According to r²SCAN, cubic ScNbCoRu (F-43m) has a plasma frequency of 3.16 eV, a rms Fermi velocity of 4.01 ×10⁵ m/s, a resistivity times mean free path of 21.0 ×10⁻¹⁶ Ω m² and a spin polarisation of current of 54 %.
According to r2SCAN+rVV10 with HSE06 band edges, a rhombohedral InBO3 (10-11)/orthorhombic SrCaSn (100) heterostructure has a valence offset (film less substrate) of -3.98 eV and a conduction offset (film less substrate) of 0.16 eV.
According to HSE, cubic ZrRuCoGa (F-43m) (remark: doubtful) has a theoretical band gap of 0.34 eV.
At the r²SCAN level, TmAgSn (P-62m) (remark: metallic, and in good metals electrons carry most of the heat) shows a bulk over shear modulus of 1.87, a longitudinal sound speed of 3.85 km/s, a transverse sound speed of 2.15 km/s, a mean sound speed of 2.39 km/s, a Debye temperature of 251 K and a minimum lattice thermal conductivity of 0.56 W/(m K).
At the r²SCAN level, Y6AgSi2S14 (P1) shows a mean Bader basin volume (Ag) of 16.0 Å³, a mean Bader basin volume (Y) of 14.5 Å³, a mean Bader basin volume (Si) of 5.3 Å³ and a mean Bader basin volume (S) of 26.2 Å³.
At the r²SCAN level, orthorhombic iron palladium (Pmma) shows a shear modulus of 50.8 GPa, a Young's modulus of 139 GPa, a Poisson ratio of 0.37, a density of 9.77 g/cm³, a hydrostatic bulk modulus of 172 GPa and a universal anisotropy index of 1.6.
At the r²SCAN level, tetragonal Sr3O(CO4) (I4/mcm) shows a mean Bader charge (Sr) of 1.59 e, a mean Bader charge (C) of 2.06 e and a mean Bader charge (O) of -1.37 e.
According to r2SCAN and r2SCAN+rVV10, tetragonal BaAgPS4 (I-4) has a refractive indices for light polarised (across c) of 2.213 and a refractive indices for light polarised (along c) of 2.000.
According to r²SCAN, tetragonal AgCu2SbSe4 (I-42m) has an interband ε2 (0.5 eV) of 11, an interband ε2 (0.75 eV) of 22, an interband ε2 (1 eV) of 16, an interband ε2 (1.25 eV) of 7.8, an interband ε2 (1.5 eV) of 6.0 and an interband ε2 (2 eV) of 6.0.
At the r²SCAN level, Au8Ga2Sn (C2/m) shows an interband ε2 (3 eV) of 7.5 and an interband ε2 (5 eV) of 5.0.
According to r2SCAN+rVV10, P63/mmc Ru(10-10) on P4/mmm Sr2Nb5O9(001) has a work of separation of 2.66 J/m², a shortest distance across of 2.21 Å and a contact potential of 1.87 eV.
At the HSE level, the N interstitial in non-crystalline Al2MgO4 (mean over sites) (remark: this method failed its lab check; a learned potential made the glass) shows a transition level above valence band (+1/0) of 2.23 eV, a transition level below conduction band (+1/0) of 2.95 eV, a transition level above valence band (0/-1) of 2.48 eV, a transition level below conduction band (0/-1) of 2.69 eV, a transition level above valence band (-1/-2) of 3.39 eV and a transition level below conduction band (-1/-2) of 1.79 eV.
At the r²SCAN level, tetragonal Zr2WIn (P4/mmm) shows a states at the Fermi level of 0.53 per eV per atom.
According to HSE, rhombohedral Na2MgHgF6 (R3) has a theoretical band gap of 5.02 eV.
According to r2SCAN+U shifted to the HSE06 gap, monoclinic Y2NiPdO6 (C2/m) has a refractive index at 589 nm (along b) of 2.59, a refractive index at 589 nm (at 4° from a) of 2.61 and a refractive index at 589 nm (nearly perpendicular to the ab plane) of 2.69.
At the r²SCAN level, rhombohedral BaNi6Ga12 (R-3m) shows a states at the Fermi level per eV per atom of its element (Ba 5d) of 0.25, a states at the Fermi level per eV per atom of its element (Ni 3d) of 0.39, a states at the Fermi level per eV per atom of its element (Ga 4s) of 0.068 and a states at the Fermi level per eV per atom of its element (Ga 4p) of 0.20.
According to r2SCAN+rVV10, orthorhombic CsCuAuS2 (Cmme) has a states at Fermi level with spin-orbit coupling of 0.36 per eV per atom.
At the r²SCAN level, tetragonal TbFe2Si2 (I4/mmm) shows a nearest neighbours (Si–Si) of 2.39 Å, a nearest neighbours (Fe–Si) of 2.40 Å and a nearest neighbours (Tb–Si) of 2.99 Å.
At the r²SCAN level, monoclinic TlIn3S5 (C2/m) (at 300 K) shows a frequency below which heat is carried (50%) of 54 cm-1 and a frequency below which heat is carried (90%) of 193 cm-1.
At the AM05 level, gamma-Si3N4 (Fd-3m) (+3% biaxial strain in the (111) plane) shows a lowest optical phonon at the zone centre (negative if imaginary) of 292.5 cm⁻¹.
According to r²SCAN, hexagonal Sc2SbBi (P6_3/mmc) (+0.5% biaxial strain in the (0001) plane) has a strain normal to the (0001) plane of -0.419 %.
According to SOGGA, cubic KBaP (F-43m) has a theoretical band gap of 1.09 eV.
At the r²SCAN level, Zr2Ni17 (R-3m) shows a resistivity times mean free path along worst axis of 13.3 ×10⁻¹⁶ Ω m² and a spin polarisation of current of 34 %.
According to r2SCAN+rVV10, tetragonal Tl3Ge2Br2Cl5 (I4/mmm) has a hole mass (in the ab plane) of 0.12 m_e.
At the r2SCAN+rVV10 level, orthorhombic K2GeAs2 (Ibam) (at 300 K) shows a lattice thermal conductivity within one 100 nm grain (a) of 0.83 W/(m K), a lattice thermal conductivity within one 100 nm grain (b) of 0.66 W/(m K) and a lattice thermal conductivity within one 100 nm grain (c) of 2.0 W/(m K).
At the r2SCAN+rVV10 level, amorphous Al39Hf37Mg24 oxide (remark: a learned potential made the glass) shows a Cahill-Pohl minimum thermal conductivity at 300 K of 1.1 W/(m K), a Cahill-Pohl minimum thermal conductivity at high temperature of 1.3 W/(m K), a longitudinal speed of sound of 5.91 km/s and a transverse speed of sound of 3.17 km/s.
At the DFT-LDA level, tetragonal Cd3ZnSe4 (I-42m) shows a lowest optical phonon at the zone centre (negative if imaginary) of 45.54 cm⁻¹.
According to r²SCAN, CaPt5B2 (Immm) has a reflectance (450 nm) of 55 %, a reflectance (550 nm) of 58 %, a reflectance (633 nm) of 60 % and a reflectance (650 nm) of 60 %.
At the r²SCAN level, tetragonal U4Os7Si6 (I4/mmm) (remark: the magnetic order is undecided) shows a size of the spin polarisation at Fermi level of 10 %.
At the r²SCAN level, rhombohedral La2CS (R-3m) shows a theoretical band gap of 0.00 eV.
At the HSE06 with spin–orbit coupling level, orthorhombic Cs2Te2 (Pbam) shows a undoped conductivity over relaxation time (900 K) of 0.00016 ×10¹⁸ per Ω m s.
As measured, InS (Pnnm) has an electron mass of 0.4 m_e (orthorhombic). According to GLLB-SC, InS (Pnnm) has an electron effective mass of 0.39 m_e.